Calculated properties

Within r2SCAN, VS (space group Imm2) is found to have a volume of the unit cell (Z = 6) of 209.2 Å³ and a volume per atom of 17.43 Å³.

Within LDA, Al₃P₂As (space group P3m1) is found to have a volume of the unit cell (Z = 1) of 124.7 Å³ and a volume per atom of 20.79 Å³.

Within PET-OMAD-S (machine-learned potential), ZrHfC₂ (space group Cm) is found to have a volume of the unit cell of 299.7 Å³, a number of atoms in the cell of 24 and a volume per atom of 12.49 Å³.

Within vdW-DF3-opt2, KIF₆ (space group R3̄) is found to have a volume of the unit cell (hexagonal axes) of 371.8 Å³ and a number of formula units Z of 3.

CrPd₃S₄ (space group P4₂/m) was studied in r2SCAN, where its volume of the unit cell (Z = 2) equals 283.2 Å³.

GaAl4P5 (space group Imm2) was studied in PBEsol, where its volume of the unit cell equals 408.0 Å³, its number of formula units Z equals 2 and its volume per atom equals 20.40 Å³.

Within SevenNet-l3i5 (machine-learned potential), CrZrN₂ (space group P4/mmm) is found to have a volume of the unit cell of 43.77 Å³ and a number of atoms in the cell of 4.

Within EAM (force field), Ag (space group Fm3̄m) is found to have a volume of the unit cell of 68.42 Å³ and a number of atoms in the cell of 4.

Within LDA, Zr₆InN₄ (space group Cmcm) is found to have a volume of the unit cell of 626.6 Å³ and a number of formula units Z of 4.

NbGaO₄ (space group F4̄3m) was studied in PBEsol, where its volume of the unit cell equals 599.9 Å³ and its number of formula units Z equals 4.

Within r2SCAN, CrAl₃Ac₄O₁₂ (space group P4/mmm) is found to have a volume of the unit cell of 233.8 Å³, a number of atoms in the cell of 20 and a volume per atom of 11.69 Å³.

Within LDA, Al₆P₂AsSb₃ (space group P3m1) is found to have a volume of the unit cell (Z = 1) of 293.0 Å³ and a volume per atom of 24.42 Å³.

Within PBEsol, MnFePtCo (space group P4mm) is found to have a volume of the unit cell of 50.68 Å³ and a number of formula units Z of 1.

HgBaF₄ (space group P4/mmm) was studied in r2SCAN+D3(BJ), where its volume of the unit cell (6 atoms) equals 100.4 Å³.

Within PBE, In₃Ag₃Cd₂ (space group P6̄m2) is found to have a volume of the unit cell of 175.0 Å³, a number of formula units Z of 1 and a volume per atom of 21.87 Å³.

Within optB88-vdW, Cu₂CaO₃ (space group Pmmn) is found to have a volume of the unit cell (Z = 2) of 148.2 Å³.

Within r2SCAN+rVV10, ReHgO₃ (space group P4/nmm) is found to have a volume of the unit cell of 633.6 Å³, a number of formula units Z of 8 and a volume per atom of 15.84 Å³.

Ni₂Pd₃CoFe₂ (space group R3m) was studied in r2SCAN, where its volume of the unit cell (hexagonal axes) equals 307.4 Å³, its number of formula units Z equals 3 and its volume per atom equals 12.81 Å³.

Within MACE-MPA-0 (machine-learned potential), Cd₅TiSc₄ (space group P4/mmm) is found to have a volume of the unit cell of 215.9 Å³ and a number of atoms in the cell of 10.

Within r2SCAN, SnMn₂N₄ (space group Fd3̄m) is found to have a volume of the unit cell of 597.5 Å³ and a number of atoms in the cell of 56.

PdAs₂S₄ (space group R3̄m) was studied in r2SCAN+rVV10, where its volume of the unit cell (hexagonal axes, 63 atoms) equals 1435 Å³ and its volume per atom equals 22.77 Å³.

PbGaS (space group R3̄m) was studied in optPBE-vdW, where its volume of the unit cell (hexagonal axes) equals 480.3 Å³, its number of formula units Z equals 6 and its volume per atom equals 26.69 Å³.

Within r2SCAN, GaInLi₂S₄ (space group I4̄) is found to have a volume of the unit cell of 342.2 Å³ and a number of atoms in the cell of 16.

Sc4N2Se3 (space group C2/m) was studied in BEEF-vdW, where its volume of the unit cell (18 atoms) equals 352.8 Å³.

Within PBEsol, W₂CaB₆ (space group Immm) is found to have a volume of the unit cell (18 atoms) of 184.9 Å³.

PbRu₄Si₃ (space group R3) was studied in PET-OMAD-S (machine-learned potential), where its volume of the unit cell (hexagonal axes) equals 345.8 Å³ and its number of atoms in the cell equals 24.

Within PBEsol, CuPt₂Mg₃ (space group Cmmm) is found to have a volume of the unit cell (Z = 2) of 183.2 Å³ and a volume per atom of 15.26 Å³.

VTiSi2 (space group Pmmm) was studied in MACE-MPA-0 (machine-learned potential), where its volume of the unit cell equals 54.41 Å³ and its number of atoms in the cell equals 4.

MgSrBaTeO₆ (space group P4/nmm) was studied in HSE06, where its volume of the unit cell equals 258.0 Å³ and its number of atoms in the cell equals 20.

Within r2SCAN0, InCdPS (space group R3m) is found to have a volume of the unit cell (hexagonal axes, 12 atoms) of 302.8 Å³ and a volume per atom of 25.23 Å³.

rutile WO2 (space group P42/mnm) was studied in HISS, where its volume of the unit cell (Z = 2) equals 64.56 Å³ and its volume per atom equals 10.76 Å³.

Within r2SCAN+rVV10, TcTlO₄ (space group P2₁/c) is found to have a volume of the unit cell (72 atoms) of 1206 Å³.